At the r2SCAN+rVV10 level, Cs6OCl4 (space group R-3c) shows a computed direct gap E$_g$^dir of 2.50 eV. At the r2SCAN+rVV10, against HSE06's band edges level, a H interstitial defect in Cs1 In1 S3 (space group P2$_1$/c) shows a donor level below the CBM of 2.03 eV, a H$_i$ acceptor level above the VBM of 1.19 eV and a trap depth of the deepest defect level, relative to the nearest band edge of 1.19 eV. According to HSEsol, As1 Cl3 Sr3 (space group Pm$\bar{3}$m) has a volume of 31 Å3/atom. Experimentally, Ag2ZnSiS4 (Pc) has a density of 4.366 g/cm³ (monoclinic, calculated from X-ray cell). At the r2SCAN+rVV10 level, Ag2ZnSiS4 (space group Pc) shows a mass per unit volume of 4.42 g/cm³, a decomposition energy ΔE$_d$ (compound minus competing phases) of -12 meV atom⁻¹ and a crystal binding energy relative to isolated atoms of 3.75 eV per atom. At the GGA-PBE level, K4H3Br (space group Pm-3m) shows an average ε$_∞$ of 2.649, a long-wavelength refractive index n$_∞$ averaged over polarisation directions of 1.627 and an extraordinary minus ordinary refractive index of 0.000. At the r²SCAN level, Au2 Bi3 Mg1 Sn3 (space group R3m) shows a mass per unit volume of 9.28 g/cm³, a crystal binding energy relative to isolated atoms of 2.91 eV per atom and a N(E$_F$) of 0.303 per eV per atom. According to r2SCAN+rVV10, Cl4 Rb1 Ti1 (space group Cmcm) has a mass per unit volume of 2.79 g/cm³, a decomposition energy ΔE$_d$ (compound minus competing phases) of 65 meV atom⁻¹ and a crystal binding energy relative to isolated atoms of 3.92 eV per atom. When Cu3 Lu1 S3 (trigonal, P-3) is measured, the band gap is 1.5 eV (thermal gap from conductivity) and the density is 6.47 g/cm³ (X-ray). At the HSE level, Cu3 Lu1 S3 (space group R$\bar{3}$) shows a computed direct gap E$_g$^dir of 2.46 eV, a mass per unit volume of 6.28 g/cm³ and a decomposition energy ΔE$_d$ (compound minus competing phases) of -3 meV atom⁻¹. According to r2SCAN+U, Fe2 Ir1 O6 (space group Pnn2) has a mass per unit volume of 6.74 g/cm³. Experiment gives InN (P63mc) a formation enthalpy of -17 kJ/mol. According to r2SCAN+rVV10, zincblende indium nitride has a formation enthalpy of -0.1 eV per atom. At the r²SCAN level, WRuGe2 (space group Fm-3m) (remark: without LO-TO splitting) shows a highest phonon wavenumber at q = 0 (without LO–TO splitting) of 206 cm-1. At the GGA-PBEsol level, Ti2TcCoB2 (space group P21/m) shows a volume of 11 Å3/atom.